Computed values

[PET-MAD-S 1.6 (machine-learned potential)] SrPo (Fm-3m): unit cell volume (8 atoms) = 316.9 Å³
[r2SCAN] Hf3MoC4 (I4/mmm): unit cell volume (16 atoms) = 189.7 Å³
[r2SCAN] monoclinic TlGaS2: unit cell volume = 1615 Å³, number of atoms in the cell = 64
[HSE06] Ta2NbCN2 (Imm2): unit cell volume (24 atoms) = 276.7 Å³
[PET-MAD-S 1.6 (machine-learned potential)] ZrTa3Si4 (Pm): unit cell volume = 124.6 Å³, number of formula units Z = 1
[PBE] La2TaNbN4 (P-6m2): unit cell volume = 107.7 Å³, number of formula units Z = 1, volume per atom = 13.47 Å³
[r2SCAN] MgTe (Pmmn): unit cell volume (Z = 6) = 432.6 Å³
[MACE-MPA-0 (machine-learned potential)] Sr2HfTiO6 (Pmm2): unit cell volume = 134.0 Å³, number of formula units Z = 1
[r2SCAN] Mg6AgAl (I4/mmm): unit cell volume (Z = 2) = 329.9 Å³
[PET-OMAD-S (machine-learned potential)] NiCu3 (Pmmm): unit cell volume (Z = 1) = 44.07 Å³
[PET-MAD-S 1.6+D3(BJ) (machine-learned potential)] C8H7BrO2Ru (P-1): unit cell volume (Z = 2) = 448.4 Å³
[SevenNet-0 (machine-learned potential)] ordered Hf0.5Ti0.5GeSi (C2): unit cell volume (12 atoms) = 192.4 Å³, volume per atom = 16.04 Å³
[PET-OMAD-S+D3(BJ) (machine-learned potential)] WMoSe4 (P-3m1): unit cell volume = 225.0 Å³, number of atoms in the cell = 12
[PET-MAD-S 1.6 (machine-learned potential)] ordered In0.75Ga0.25P0.5Sb0.5 (Pmm2): unit cell volume = 228.8 Å³, number of atoms in the cell = 8
[r2SCAN] AlF3 (P6322): unit cell volume = 77.60 Å³, number of formula units Z = 2, volume per atom = 9.700 Å³
[rigid-ion Morse (force field)] SrTiO3 (R3c) (remark: doubtful): unit cell volume (hexagonal axes) = 362.1 Å³, number of formula units Z = 6
[PBEsol] ordered Mg0.5Zn0.5O (R-3m): unit cell volume (hexagonal axes, 12 atoms) = 114.5 Å³
[MACE-MPA-0 (machine-learned potential)] K4SeS4 (P-43m): unit cell volume (9 atoms) = 286.4 Å³
[PET-OMat-S (machine-learned potential)] La3FeSn (P4mm): unit cell volume = 146.3 Å³, number of formula units Z = 1, volume per atom = 29.27 Å³
[PBE] LaBeSi (P-6m2): unit cell volume (Z = 1) = 60.75 Å³, volume per atom = 20.25 Å³
[PBEsol] Ga3BNSb3 (Amm2): unit cell volume (16 atoms) = 334.5 Å³
[r2SCAN] Ti5V5Si6 (Amm2): unit cell volume (32 atoms) = 449.6 Å³
[r2SCAN+rVV10] NdRu2Ir2B4 (P42): unit cell volume = 226.6 Å³, number of formula units Z = 2
[HSE06] InGa5ScSb7 (R3m): unit cell volume (hexagonal axes, 42 atoms) = 1292 Å³, volume per atom = 30.76 Å³
[PBE] Nb3Sb (Pm-3n): unit cell volume = 148.2 Å³, number of atoms in the cell = 8, volume per atom = 18.53 Å³
[optPBE-vdW] Y3Cu3SiGe2 (P-62m): unit cell volume = 169.1 Å³, number of formula units Z = 1, volume per atom = 18.79 Å³
[r2SCAN] La3PtGa3 (C2/m): unit cell volume = 713.2 Å³, number of formula units Z = 4
[PET-OMat-S (machine-learned potential)] Zr2CoAs4 (P-4m2): unit cell volume = 126.8 Å³, number of atoms in the cell = 7, volume per atom = 18.12 Å³
[PBE] NiAuZn2Ge2 (R3m): unit cell volume (hexagonal axes, 18 atoms) = 312.8 Å³
[PET-MAD-S 1.6+D3(BJ) (machine-learned potential)] CsMo3S3 (P63/m): unit cell volume (Z = 2) = 328.2 Å³
[r2SCAN+U] SrCa15SmCu31O64 (P1): unit cell volume = 1245 Å³, number of atoms in the cell = 112, volume per atom = 11.12 Å³
[PBEsol] Ni3Cu (Pmmn): unit cell volume = 84.85 Å³, number of atoms in the cell = 8, volume per atom = 10.61 Å³